DFT results

Compound	Symmetry	Method	Result
MoSi2Ti	P-6m2, #187	PBE	cell volume V (4 atoms) 59.94 Å³
NiScZn2	Fm-3m, #225	MACE-MPA-0 (machine-learned potential)	cell volume V (Z = 4) 238.0 Å³
TiSnWO7	P21/c	r2SCAN+rVV10	cell volume 456.8 Å³; number of atoms in the cell 40
ordered Al0.75Ga0.25As	P-43m, #215	GFN1-xTB (tight binding)	unit cell volume (8 atoms) 177.8 Å³; volume per atom 22.23 Å³
B2 AlIr	-	r2SCAN+rVV10	cell volume 26.72 Å³; number of formula units Z 1
Hf3N4U	R-3m, #166	r2SCAN	volume of the conventional unit cell (hexagonal axes, 24 atoms) 295.7 Å³
beta-Li3N	-	PET-OMAD-S (machine-learned potential)	conventional cell volume 67.37 Å³; number of atoms in the cell 8
SrCuO2	Cmcm	r2SCAN+SOC	volume of the conventional unit cell 228.0 Å³; number of formula units Z 4
Li3PS4	I-42m, #121	PET-OMat-S (machine-learned potential)	cell volume (Z = 2) 317.0 Å³
CuPt-ordered InGaSb2	R3m	LDA	unit cell volume (hexagonal axes) 368.9 Å³; number of atoms in the cell 12
Bi10Pb13Te15	C2/m, #12	r2SCAN+rVV10	conventional cell volume 2603 Å³; number of atoms in the cell 76
Cd5S2SeTe2	I-4m2, #119	PET-OMat-S+D3(BJ) (machine-learned potential)	volume of the conventional unit cell 589.0 Å³; number of formula units Z 2
GeNi2PtSc4	R-3m, #166	r2SCAN	volume of the unit cell (hexagonal axes, Z = 3) 405.3 Å³
MgCdSeTe	R3m	r2SCAN	cell volume V (hexagonal axes) 369.6 Å³; number of formula units Z 3
CdK2O6Se2	R-3m, #166	PET-OMat-S (machine-learned potential)	cell volume (hexagonal axes) 565.1 Å³; number of atoms in the cell 33; volume per atom 17.12 Å³
FeSc2VO6	P1	r2SCAN+U	unit cell volume (Z = 1) 109.7 Å³; volume per atom 10.97 Å³